{"formula": "Fr2AgCoF6", "sg": "Immm", "xc": "r2SCAN+U shifted to the HSE06 gap", "refractive index for 589 nm light polarised parallel to the a-axis": 1.76, "nb(589 nm)": 1.76, "RI at 589 nm (along c)": 1.82}
{"formula": "K3NaPu2O9", "sg": "P-3m1", "xc": "r2SCAN shifted to the HSE06 gap", "real part of the refractive index at 589 nm with the electric field perpendicular to c": 2.33, "RI at 589 nm (along c)": 2.35}
{"formula": "Be4Te3Se", "sg": "P-4m2", "xc": "r2SCAN shifted to the HSE06 gap", "real part of the refractive index at 589 nm with the electric field perpendicular to c": 2.69, "RI at 589 nm (along c)": 2.70}
{"formula": "Na2ErPuO6", "sg": "R-3", "xc": "r2SCAN shifted to the HSE06 gap", "real part of the refractive index at 589 nm with the electric field perpendicular to c": 2.26, "RI at 589 nm (along c)": 2.27}
{"formula": "SrCaMo2O8", "sg": "I-4m2", "xc": "r2SCAN shifted to the HSE06 gap", "real part of the refractive index at 589 nm with the electric field perpendicular to c": 1.90, "RI at 589 nm (along c)": 2.01}
{"formula": "FrAsCl6", "sg": "C2/c", "xc": "r2SCAN+rVV10 shifted to the HSE06 gap", "index of refraction at 589 nm for light polarized 35° from the c-axis": 1.94, "nb(589 nm)": 1.95, "refractive index n at 49° from [100] (λ = 589 nm)": 1.97}
{"formula": "AlGeTe3", "sg": "P-31m", "xc": "r2SCAN shifted to the HSE06 gap + SOC", "real part of the refractive index at 589 nm with the electric field perpendicular to c": 4.61, "RI at 589 nm (along c)": 3.35}
{"formula": "C8H7BaNO5", "sg": "P-1", "xc": "r2SCAN+rVV10 shifted to the HSE06 gap", "refractive index n at 19° from [100] (λ = 589 nm)": 1.57, "refractive index at 589 nm for light polarized at 45° to b": 1.95, "index of refraction at 589 nm for light polarized 36° from the c-axis": 1.99}
{"formula": "RbZnInO3", "sg": "P2_1/m", "xc": "r2SCAN shifted to the HSE06 gap", "refractive index n at 22° from [100] (λ = 589 nm)": 1.82, "index of refraction at 589 nm for light polarized 41° from the c-axis": 1.91, "nb(589 nm)": 1.93}
{"formula": "SrAu2F8", "sg": "I-4", "xc": "r2SCAN shifted to the HSE06 gap", "real part of the refractive index at 589 nm with the electric field perpendicular to c": 1.72, "RI at 589 nm (along c)": 1.58}
{"formula": "Bi2MgHfO6", "sg": "P21/c", "xc": "r2SCAN shifted to the HSE06 gap", "nb(589 nm)": 2.40, "index of refraction at 589 nm for light polarized perpendicular to the ab-plane": 2.42, "refractive index for 589 nm light polarised parallel to the a-axis": 2.45}
{"formula": "RbPb2YF8", "sg": "Pmmm", "xc": "r2SCAN shifted to the HSE06 gap", "refractive index for 589 nm light polarised parallel to the a-axis": 1.67, "nb(589 nm)": 1.67, "RI at 589 nm (along c)": 1.68}
{"formula": "KBiGeTe3", "sg": "P3m1", "xc": "r2SCAN shifted to the HSE06 gap + SOC", "real part of the refractive index at 589 nm with the electric field perpendicular to c": 5.41, "RI at 589 nm (along c)": 5.59}
{"formula": "Ra2SrSe3", "sg": "P-3m1", "xc": "r2SCAN+rVV10 shifted to the HSE06 gap", "real part of the refractive index at 589 nm with the electric field perpendicular to c": 2.29, "RI at 589 nm (along c)": 2.30}
{"formula": "CdSO4", "sg": "Cmcm", "xc": "r2SCAN shifted to the HSE06 gap", "refractive index for 589 nm light polarised parallel to the a-axis": 1.67, "nb(589 nm)": 1.67, "RI at 589 nm (along c)": 1.70}
{"formula": "LiVO2F2", "sg": "P2_1/m", "xc": "r2SCAN shifted to the HSE06 gap", "refractive index n at 14° from [100] (λ = 589 nm)": 1.74, "index of refraction at 589 nm for light polarized 35° from the c-axis": 2.08, "nb(589 nm)": 2.30}
{"formula": "KNaTeO3·3H2O", "sg": "P31c", "xc": "r2SCAN shifted to the HSE06 gap", "real part of the refractive index at 589 nm with the electric field perpendicular to c": 1.70, "RI at 589 nm (along c)": 1.62}
{"formula": "Li2CeNpF8", "sg": "I-4", "xc": "r2SCAN+U shifted to the HSE06 gap", "real part of the refractive index at 589 nm with the electric field perpendicular to c": 1.53, "RI at 589 nm (along c)": 1.56}
{"formula": "Ti3SBr4Cl3", "sg": "P3", "xc": "r2SCAN+U+rVV10 shifted to the HSE06 gap", "real part of the refractive index at 589 nm with the electric field perpendicular to c": 2.48, "RI at 589 nm (along c)": 2.14}
{"formula": "CsDyZnS3", "sg": "Cmcm", "xc": "r2SCAN+rVV10 shifted to the HSE06 gap", "refractive index for 589 nm light polarised parallel to the a-axis": 2.29, "nb(589 nm)": 2.18, "RI at 589 nm (along c)": 2.29}
{"formula": "CsNbS3", "sg": "P2_1/m", "xc": "r2SCAN+rVV10 shifted to the HSE06 gap", "index of refraction at 589 nm for light polarized perpendicular to the ab-plane": 2.50, "refractive index for 589 nm light polarised parallel to the a-axis": 2.70, "nb(589 nm)": 3.89}
{"formula": "Na3Ce2ScSe6", "sg": "C2/m", "xc": "r2SCAN+rVV10 shifted to the HSE06 gap", "index of refraction at 589 nm for light polarized perpendicular to the ab-plane": 2.17, "nb(589 nm)": 2.31, "refractive index for 589 nm light polarised parallel to the a-axis": 2.31}
{"formula": "YZn3As3", "sg": "P6_3/mmc", "xc": "r2SCAN shifted to the HSE06 gap", "real part of the refractive index at 589 nm with the electric field perpendicular to c": 4.28, "RI at 589 nm (along c)": 4.77}
{"formula": "Yb2Te2S2O13", "sg": "P-1", "xc": "r2SCAN shifted to the HSE06 gap", "refractive index at 589 nm nearly normal to the ac plane": 1.68, "refractive index n at 15° from [100] (λ = 589 nm)": 1.73, "index of refraction at 589 nm for light polarized 13° from the c-axis": 1.74}